Simulation summary

crystal & symmetry & theory & result \\
\hline
Au2 Hf1 K2 Te4 & C222 & LAK & cell volume V 615.2 Å³; number of atoms in the cell 18 \\
Cu1 Hf1 Zr2 & P4/mmm & DFT (PBEsol) & cell volume V 77.27 Å³; number of formula units Z 1 \\
C1 Hf1 & P6_3mc & DFT (PBE) & cell volume V 125.8 Å³; number of formula units Z 4; volume per atom 15.73 Å³ \\
Sr2Pb2Mg2P2BiSb & Cm & PET-MAD-S 1.6 (machine-learned potential) & cell volume V (Z = 2) 583.3 Å³ \\
Hf1 Mo1 O10 V2 & Pmn2_1 & r2SCAN+rVV10 & cell volume V (Z = 2) 466.5 Å³ \\
Ge1 O2 Zr2 & I4/mmm & r2SCAN meta-GGA & cell volume V (Z = 2) 147.1 Å³ \\
Hf1 Zn1 & Pm-3m & r2SCAN meta-GGA & cell volume V (Z = 1) 35.26 Å³; volume per atom 17.63 Å³ \\
As1 Br2 F1 Sr3 & P4/mmm & PET-MAD-S 1.6 (machine-learned potential) & cell volume V 227.8 Å³; number of atoms in the cell 7 \\
trirutile MgBi2O6 & - & PET-OMat-S+D3(BJ) (machine-learned potential) & cell volume V (Z = 2) 236.2 Å³ \\
Ga1 Si16 Zr15 & C2 & r2SCAN meta-GGA & cell volume V (Z = 2) 1128 Å³ \\
Au1 O2 Sc1 & R-3m & SevenNet-l3i5 (machine-learned potential) & cell volume V (hexagonal axes, 12 atoms) 171.3 Å³ \\
ordered Sn0.5Ge0.5N & Ima2 & PET-OMat-S (machine-learned potential) & cell volume V (16 atoms) 229.9 Å³; volume per atom 14.37 Å³ \\
Ni2AuSn2 & P3m1 & r2SCAN meta-GGA & cell volume V 84.50 Å³; number of formula units Z 1 \\
In2PSb & P3m1 & BEEF-vdW & cell volume V 382.4 Å³; number of formula units Z 3 \\
Fe1 O4 Pr1 & P2_1/c & r2SCANh & cell volume V 277.7 Å³; number of formula units Z 4 \\
Bi1 Co1 F6 & P-1 & r2SCAN+U & cell volume V 117.0 Å³; number of formula units Z 1; volume per atom 14.62 Å³ \\
Au1 In1 & Pm-3m & PBE+D3(BJ) & cell volume V (2 atoms) 40.90 Å³ \\
Co3Al & P-6m2 & DFT (PBEsol) & cell volume V 44.35 Å³; number of formula units Z 1; volume per atom 11.09 Å³ \\
B12 Ga3 I1 K3 S12 Sm1 & P6_322 & r2SCAN meta-GGA & cell volume V (64 atoms) 1350 Å³ \\
Na2 S3 & C2/c & r2SCAN+rVV10 & cell volume V (Z = 8) 879.2 Å³; volume per atom 21.98 Å³ \\
Pt9LiAg2 & P-3m1 & DFT (PBEsol) & cell volume V 178.7 Å³; number of atoms in the cell 12 \\
Sn2ScTaO6 & Fm-3m & SevenNet-l3i5 (machine-learned potential) & cell volume V 545.8 Å³; number of atoms in the cell 40 \\
In4 N3 P1 & Cc & MS0 & cell volume V (32 atoms) 573.4 Å³ \\
fluorite-type PtAl2 & - & DFT (PBEsol) & cell volume V (Z = 4) 205.9 Å³ \\
As12 Be1 Cd7 P4 Si8 & P1 & B3LYP & cell volume V (32 atoms) 753.9 Å³ \\
A15 Nb3Sn & - & r2SCAN meta-GGA & cell volume V (Z = 2) 149.0 Å³ \\
Ba1 Ge1 Sb2 & I-42d & HSE06+D3 & cell volume V 513.0 Å³; number of formula units Z 4; volume per atom 32.06 Å³ \\
Fe1 Ni3 & R-3m & CHGNet 0.3.0 (machine-learned potential) & cell volume V (hexagonal axes, Z = 3) 129.6 Å³ \\
cubic ZnTe & - & PET-MAD-S 1.6 (machine-learned potential) & cell volume V (Z = 4) 228.2 Å³ \\
Cr1 P1 V1 & P-31m & r2SCAN+rVV10 & cell volume V (18 atoms) 252.4 Å³ \\
Li1 N1 Sr1 & P4_2/mmc & r2SCAN meta-GGA & cell volume V 107.9 Å³; number of formula units Z 2 \\
RuIr3 & Pm-3m & PET-OMat-S (machine-learned potential) & cell volume V (Z = 1) 57.20 Å³ \\